First-principles data

Q: What does HSE06 + spin-orbit coupling give for electron carriers in orthorhombic barium magnesium phosphide (Ba2MgP2) (Ibam)?
A: The Seebeck coefficient at 300 K (doping 1e+18 per cm³) is -384 μV/K, the Seebeck coefficient at 300 K (doping 1e+19 per cm³) is -196 μV/K, the Seebeck coefficient at 300 K (doping 1e+20 per cm³) is -59 μV/K and the Seebeck coefficient at 300 K (doping 1e+21 per cm³) is -39 μV/K.

Task: estimate the DFT-HSE06 result for orthorhombic Ce2OSe2 (Ibam).
Answer: computed band gap 1.00 eV

Task: estimate the r2SCAN+rVV10 result for the P63/mmc NiSb(10-10)/Fm-3m NbN(100) interface.
Answer: work of separation 1.20 J/m², shortest distance across 2.87 Å and contact potential 1.65 eV

Q: What does DFT-r2SCAN give for trigonal magnesium zinc fluoride (Mg2ZnF6) (P-3m1)?
A: The electron mass (in the ab plane) is 0.54 m_e and the electron mass (along c) is 0.59 m_e.

Task: estimate the r2SCAN+rVV10 result for tetragonal SnGe2O6 (P42/mnm).
Answer: density-of-states mass of the electrons 0.24 mₑ, density-of-states mass of the holes 1.44 mₑ, electrons' least distance to the next band, among the states near their edge 2.87 eV, electron mass in the lightest direction 0.22 mₑ, electron mass in the heaviest direction 0.26 mₑ and distance from the electrons' edge to the other spin's 0.00 eV

Task: estimate the r2SCAN+rVV10 result for tetragonal LaSbOTe2 (P4/nmm).
Answer: electrons per atom (filled shells, Te 5p) 4.4 and band centre from the Fermi level (filled shells, Te 5p) -2.32 eV

Task: estimate the DFT-PBEsol result for a thin (010)-oriented layer of thallium cadmium antimonide (TlCdSb) (about 10 Å thick).
Answer: lattice constant a 8.078 Å, lattice constant b 8.391 Å, mean distance to the nearest neighbour 2.944 Å and height between the outermost atoms 7.698 Å

Task: estimate the r2SCAN+rVV10 with HSE06 band edges result for I-42d CuInSe2(110) with a Cmc21 BaMgF4(010) overlayer.
Answer: valence offset (film less substrate) -5.43 eV and conduction offset (film less substrate) 3.29 eV

Q: What does DFT (LDA) give for cubic Na2AgSn intermetallic (F-43m)?
A: The energy of formation is -0.16 eV/atom.

Task: estimate the DFT-PBEsol result for the neutral La vacancy (V_La) in tetragonal magnesium lanthanum nickel antimonide (MgLa2Ni3Sb4) (P-4m2) (30-atom cell).
Answer: density of states within about 0.4 eV of the Fermi level 0.426 states/eV per atom

Q: What does SevenNet-l3i5 (machine-learned potential) give for the neutral Ag vacancy (V_Ag) (6-fold site) in cubic calcium silver nitride (Ca6Ag16N) (Im-3m) (46-atom cell, from the pure elements)?
A: The defect formation energy is 0.62 eV.

Q: What does DFT-r2SCAN give for Ni56Y36Si8 amorphous alloy (remark: a learned potential made the glass)?
A: The density is 6.398 g/cm³ and the formation energy is -0.375 eV/atom.

Task: estimate the DFT-HSE06 result for a neutral Hf-on-Ga antisite (next to 8 Ga and 4 Hf) in HfMoGa6 (P4/mmm) (32-atom cell, from the pure elements) (remark: doubtful: it includes the strain energy of another functional's geometry).
Answer: defect formation energy 1.50 eV

Task: estimate the r2SCAN+rVV10 result for CsLi2LaI6 (R-3).
Answer: mean Bader basin volume (Cs) 40.0 Å³, mean Bader basin volume (Li) 4.3 Å³, mean Bader basin volume (La) 22.8 Å³ and mean Bader basin volume (I) 53.4 Å³

Q: What does DFT-r2SCAN give for the orthorhombic LaSb3O9 (110) surface (Cmcm) (top layer a half-occupied layer of O, then a half-occupied layer of Sb, a half-occupied layer of O and 2 O)?
A: The computed gap at face is 1.81 eV.

Q: What does DFT-r2SCAN give for tetragonal La5Pt3Cu2Al15 intermetallic (I4mm)?
A: The states at the Fermi level is 0.42 per eV per atom.